{"formula": "I-42d CuAlS2(110) on F-43m GaP(110)", "xc": "r2SCAN+rVV10", "remark": "not checked against measurements", "valence offset (film less substrate) [eV]": -0.08, "conduction offset (film less substrate) [eV]": 0.39}
{"formula": "rhombohedral MoS2(0001)/hexagonal AlN(0001)A heterojunction", "xc": "r2SCAN+rVV10 with HSE06 band edges", "valence offset (film less substrate) [eV]": 0.74, "conduction offset (film less substrate) [eV]": -3.49}
{"formula": "cubic RbI(110)/orthorhombic Ag2GeO3(011) heterojunction", "xc": "r2SCAN+rVV10 with HSE06 band edges", "valence offset (film less substrate) [eV]": -0.68, "conduction offset (film less substrate) [eV]": 2.69}
{"formula": "F-43m CdS(110) on F-43m CuI(110)", "xc": "HSE06", "remark": "not checked against measurements", "valence offset (film less substrate) [eV]": -1.36, "conduction offset (film less substrate) [eV]": -1.80}
{"formula": "cubic Si(111)/rhombohedral TeO3(10-11) heterojunction", "xc": "r2SCAN+rVV10 with HSE06 band edges", "valence offset (film less substrate) [eV]": 2.49, "conduction offset (film less substrate) [eV]": 0.455}
{"formula": "rhombohedral Bi2GeTe4(0001)/orthorhombic SrV2O6(100) heterojunction", "xc": "r2SCAN+rVV10 with HSE06 band edges", "valence offset (film less substrate) [eV]": 3.53}
{"formula": "orthorhombic BeO2H2(001)/cubic PbSe(110) heterojunction, lattice match 3", "xc": "r2SCAN+rVV10 with HSE06 band edges", "valence offset (film less substrate) [eV]": -4.03, "conduction offset (film less substrate) [eV]": 3.26}
{"formula": "Cmc21 BaMgF4(010) on R3m MoS2(0001)", "xc": "r2SCAN+rVV10 with HSE06 band edges", "valence offset (film less substrate) [eV]": -4.25, "conduction offset (film less substrate) [eV]": 3.80}
{"formula": "cubic PbF2(110)/tetragonal AlInAs2(100) [zincblende (110)] heterojunction", "xc": "r2SCAN+rVV10 with HSE06 band edges", "valence offset (film less substrate) [eV]": -3.21}
{"formula": "cubic CaSe(100)/cubic RuSi(100) heterojunction", "xc": "r2SCAN+rVV10 with HSE06 band edges", "valence offset (film less substrate) [eV]": -1.12, "conduction offset (film less substrate) [eV]": 1.03}
{"formula": "tetragonal ZnCN2(110)/rhombohedral AgScO2(0001) heterojunction", "xc": "r2SCAN+rVV10 with HSE06 band edges", "valence offset (film less substrate) [eV]": -2.66, "conduction offset (film less substrate) [eV]": -1.27}
{"formula": "tetragonal PbClF(001)/tetragonal Ba2CaWO6(001) heterojunction", "xc": "r2SCAN+rVV10 with HSE06 band edges", "valence offset (film less substrate) [eV]": 1.28, "conduction offset (film less substrate) [eV]": 1.32}
{"formula": "Pnma La2TiO5(001) on F-43m SiGe(110)", "xc": "r2SCAN+rVV10 with HSE06 band edges", "valence offset (film less substrate) [eV]": -3.66, "conduction offset (film less substrate) [eV]": 0.42}
{"formula": "F-43m ZnSe(111)B on P-3m1 Pr2O2Se(0001), fit 3", "xc": "r2SCAN+rVV10 with HSE06 band edges", "remark": "4f levels left out", "valence offset (film less substrate) [eV]": -0.781, "conduction offset (film less substrate) [eV]": -1.44}
{"formula": "trigonal Cs2PtC2(10-10)/tetragonal CuGaSe2(103) heterojunction", "xc": "r2SCAN+rVV10 with HSE06 band edges", "valence offset (film less substrate) [eV]": 0.86, "conduction offset (film less substrate) [eV]": 1.01}
{"formula": "orthorhombic Si2N2O(110)/orthorhombic Ca2Sn(100) heterojunction", "xc": "r2SCAN+rVV10 with HSE06 band edges", "valence offset (film less substrate) [eV]": -3.95, "conduction offset (film less substrate) [eV]": 2.32}